DFT results

According to PBEsol+DMFT, CoNiAs in P-62m has a theoretical electronic band gap of 0.00 eV. At the AM05 level, Zn4Ba8N4SbAs2P in Cm, #8 (remark: doubtful: it includes the strain energy of another functional's geometry) shows a mixing energy relative to Ba4Zn2N2AsP and Ba4Zn2N2SbAs in the Pm structure of -0.017 meV per atom.